Calculated properties

Q: What does PET-OMAD-S (machine-learned potential) give for SiGe in P3m1?
A: The cell volume V is 127.6 Å³ and the number of formula units Z is 3.

Q: What does DFT (r2SCAN) give for the Pt-Cu-Al compound Pt3CuAl2 in P4/mmm?
A: The unit-cell volume (Z = 1) is 84.00 Å³.

Q: What does DFT-PBEsol give for ordered In0.625Al0.375Sb in Cm?
A: The unit cell volume (32 atoms) is 1037 Å³ and the volume per atom is 32.42 Å³.

Q: What does DFT-PBEsol give for the calcium magnesium germanide Ca3Mg2Ge4 in C2/m?
A: The cell volume V is 412.9 Å³ and the number of atoms in the cell is 18.

Task: estimate the DFT (r2SCAN) result for Zr3Mn3Ir3Si2Ge in Imm2.
Answer: unit cell volume (24 atoms) 347.7 Å³ and volume per atom 14.49 Å³

Q: What does BLYP give for Ca2BiNbO6 in P4/mmm?
A: The conventional cell volume (10 atoms) is 158.9 Å³ and the volume per atom is 15.89 Å³.

Q: What does DFT (LDA) give for L12 AuCu3 in Pm-3m?
A: The unit cell volume (Z = 1) is 49.72 Å³ and the volume per atom is 12.43 Å³.

Q: What does DFT (r2SCAN) give for CuPdS2 in Pmna?
A: The unit cell volume is 146.8 Å³ and the number of formula units Z is 2.

Q: What does rev-vdW-DF2 give for PbSnSeTe in R-3m?
A: The unit cell volume (hexagonal axes) is 766.1 Å³ and the number of formula units Z is 6.

Q: What does DFT-PBEsol give for fluorite-type PtSn2?
A: The cell volume V (12 atoms) is 268.4 Å³.

Task: estimate the DFT (r2SCAN) result for the niobium titanium carbide Nb2TiC3 in P-3m1.
Answer: cell volume V (6 atoms) 65.37 Å³ and volume per atom 10.90 Å³

Q: What does DFT-PBE give for YAc3 in Pm-3m?
A: The unit cell volume (4 atoms) is 166.8 Å³.